First-principles data

triclinic TiCrSrO6 [P-1, triclinic]; DFT (r2SCAN); unit cell volume (72 atoms): 944.6 Å³; volume per atom: 13.12 Å³
tetragonal AuPdSc [I4mm, tetragonal]; PET-MAD-S 1.6 (machine-learned potential); unit cell volume (6 atoms): 105.3 Å³; volume per atom: 17.55 Å³
hexagonal InMg5 [P-62m, hexagonal]; optB86b-vdW; unit-cell volume (Z = 1): 135.4 Å³
tetragonal AlAg2Te2I [I-4m2, tetragonal]; r2SCANh; unit cell volume: 385.1 Å³; number of atoms in the cell: 12; volume per atom: 32.09 Å³
tetragonal Al2PtV [P4/mmm, tetragonal]; PET-MAD-S 1.6 (machine-learned potential); volume of the unit cell: 56.95 Å³; number of formula units Z: 1; volume per atom: 14.24 Å³
tetragonal SnHgRb2Se4 [I-42m, tetragonal]; DFT (r2SCAN); unit cell volume: 499.2 Å³; number of atoms in the cell: 16
monoclinic TiLi4CO6 [C2, monoclinic]; DFT (PBEsol); unit cell volume: 237.2 Å³; number of atoms in the cell: 24; volume per atom: 9.883 Å³
2H-WTe2; rev-vdW-DF2; unit cell volume: 152.8 Å³; number of formula units Z: 2
tetragonal SnTiCa2O6 [P4/mmm, tetragonal]; SevenNet-l3i5+D3(BJ) (machine-learned potential); volume of the conventional unit cell: 123.6 Å³; number of atoms in the cell: 10
orthorhombic ThClF3 [Cmcm, orthorhombic]; hybrid DFT (HSE06); volume of the unit cell (Z = 4): 331.2 Å³; volume per atom: 16.56 Å³
monoclinic Sn2In3PdAg2Cu4 [Pm, monoclinic]; DFT (PBEsol); volume of the conventional unit cell (Z = 2): 456.4 Å³
trigonal YF3 [P-3c1, trigonal]; r2SCAN0; unit cell volume: 271.7 Å³; number of atoms in the cell: 24
Ni2SiGe [Fm-3m]; DFT (PBEsol); unit-cell volume: 189.0 Å³; number of atoms in the cell: 16
rhombohedral VRe3S4Te4 [R3m, rhombohedral]; DFT (r2SCAN); volume of the unit cell (hexagonal axes, Z = 3): 781.7 Å³
tetragonal PtNi2Ti [P4/mmm, tetragonal]; DFT (r2SCAN); unit cell volume (Z = 1): 50.86 Å³
3R-NbSe2 [R3m, rhombohedral]; r2SCAN+rVV10; cell volume (hexagonal axes): 201.9 Å³; number of formula units Z: 3